When KBOC (K$_{3}$B$_{6}$O$_{10}$Cl) in R3m, #160 is calculated with vdW-DF-cx, the unit cell volume (hexagonal axes, 60 atoms) is 782.4 Å³. We ran PET-OMAD-S (machine-learned potential) on Cu7Pb in Fm-3m and found that its volume of the unit cell (Z = 4) is 417.7 Å³. We ran HISS on CaAg intermetallic in Pm$\bar{3}$m, #221 and found that its volume of the conventional unit cell (2 atoms) is 53.46 Å³. When Ba3P14 in P21/c is calculated with DFT-r2SCAN, the unit cell volume (Z = 2) is 881.6 Å³ and the volume per atom is 25.93 Å³. We ran DFT-r2SCAN on the yttrium tantalum niobium oxide YTaNb$_{2}$O$_{6}$ in C222$_{1}$, #20 and found that its volume of the conventional unit cell is 509.6 Å³ and its number of atoms in the cell is 40. When the hafnium zirconium zinc oxide HfZr$_{2}$ZnO in Cmc2$_{1}$, #36 is calculated with DFT-PBEsol, the cell volume is 325.4 Å³, the number of atoms in the cell is 20 and the volume per atom is 16.27 Å³. We ran DFT-r2SCAN on the scandium zirconium carbide Sc$_{6}$Zr$_{21}$C$_{26}$ in Fm$\bar{3}$m, #225 and found that its unit cell volume (Z = 4) is 2813 Å³. We ran PET-OMat-S (machine-learned potential) on Mn2Fe3Ni3 in R-3m and found that its volume of the unit cell (hexagonal axes) is 253.9 Å³ and its number of formula units Z is 3. When C$_{36}$H$_{34}$N$_{2}$NiO$_{6}$ in P$\bar{1}$, #2 is calculated with r2SCAN+rVV10, the volume of the conventional unit cell (79 atoms) is 741.8 Å³. When Ca$_{2}$PdAu intermetallic in Fm$\bar{3}$m, #225 is calculated with DFT-PBEsol, the volume of the conventional unit cell (Z = 4) is 349.4 Å³. When Sr$_{3}$La$_{2}$O$_{5}$Te in P4/mmm, #123 is calculated with DFT-HSE06, the volume of the unit cell (Z = 1) is 245.7 Å³. We ran r2SCAN+U on BiNi$_{2}$BP$_{2}$O$_{10}$ in P2$_{1}$/m, #11 and found that its cell volume is 344.6 Å³ and its number of atoms in the cell is 32. When IrCu in Pm-3m is calculated with DFT-PBEsol, the cell volume V (2 atoms) is 25.44 Å³ and the volume per atom is 12.72 Å³. We ran PET-MAD-S 1.6 (machine-learned potential) on W$_{3}$TaRh$_{2}$ intermetallic in Fmm2, #42 and found that its conventional cell volume (24 atoms) is 385.5 Å³. We ran SevenNet-l3i5 (machine-learned potential) on the cadmium zinc sulfide Cd$_{3}$Zn$_{2}$S$_{5}$ in I4/mmm, #139 and found that its unit-cell volume is 386.8 Å³ and its number of formula units Z is 2. When the lanthanum aluminum indium selenide La$_{4}$AlIn$_{3}$Se$_{8}$ in Cm, #8 is calculated with DFT-r2SCAN, the conventional cell volume (32 atoms) is 845.0 Å³. When the lithium manganese tin oxide Li$_{6}$Mn$_{3}$Sn$_{5}$O$_{16}$ in Pc, #7 is calculated with r2SCAN+U, the unit cell volume is 691.2 Å³, the number of atoms in the cell is 60 and the volume per atom is 11.52 Å³. When the cobalt gallium germanide Co$_{2}$Ga$_{2}$Ge in P$\bar{3}$m1, #164 is calculated with SCAN, the volume of the conventional unit cell is 65.36 Å³ and the number of formula units Z is 1. We ran revPBE on nickel orthovanadate (Ni$_{3}$V$_{2}$O$_{8}$) in Cmce, #64 and found that its unit-cell volume (Z = 4) is 577.2 Å³. We ran vdW-DF2 on ytterbium phosphate (YbPO$_{4}$) in I4$_{1}$/amd, #141 and found that its unit cell volume (Z = 4) is 302.9 Å³ and its volume per atom is 12.62 Å³. We ran DFT-r2SCAN on the beryllium manganese selenide BeMnSe$_{2}$ in I$\bar{4}$2d, #122 and found that its cell volume is 332.0 Å³ and its number of formula units Z is 4. We ran DFT-PBE on CsCr$_{3}$Se$_{3}$S$_{2}$ in P2$_{1}$/m, #11 and found that its cell volume V (18 atoms) is 394.9 Å³. We ran r2SCAN+U on PbFe$_{2}$(AsO$_{4}$)$_{2}$(OH)$_{2}$ in C2/m, #12 and found that its unit cell volume is 395.1 Å³ and its number of atoms in the cell is 34. When the titanium tantalum carbide TiTaC$_{2}$ in P2/m, #10 is calculated with DFT-r2SCAN, the volume of the conventional unit cell is 128.3 Å³ and the number of formula units Z is 3. When PtGa intermetallic in P4/mmm, #123 is calculated with DFT-r2SCAN, the conventional cell volume (Z = 1) is 29.80 Å³. We ran DFT-PBEsol on Pt$_{4}$Sn intermetallic in I4/m, #87 and found that its conventional cell volume (10 atoms) is 159.2 Å³. When CoCu$_{2}$Al$_{2}$ intermetallic in Imm2, #44 is calculated with EAM (force field) (remark: doubtful: it relaxed to a cell whose proportions differ from the given one's by over 8%), the unit-cell volume (10 atoms) is 137.2 Å³. We ran DFT-PBEsol on the manganese vanadium boride MnV$_{5}$B$_{8}$ in C2, #5 and found that its unit cell volume is 229.5 Å³, its number of formula units Z is 2 and its volume per atom is 8.198 Å³. We ran DFT (LDA) on wurtzite ZnSe in P63mc and found that its unit cell volume (Z = 2) is 88.75 Å³ and its volume per atom is 22.19 Å³. When TeSe$_{3}$ in Fmmm, #69 is calculated with DFT-PBEsol (remark: doubtful: it relaxed to a cell whose proportions differ from the given one's by over 8%), the unit cell volume is 765.5 Å³, the number of formula units Z is 8 and the volume per atom is 23.92 Å³. We ran DFT-HSE06 on Ti3Zr3VBi2 in P-62m and found that its unit cell volume is 186.3 Å³ and its number of atoms in the cell is 9. We ran DFT-PBE on C49 titanium disilicide and found that its volume of the conventional unit cell (12 atoms) is 172.0 Å³.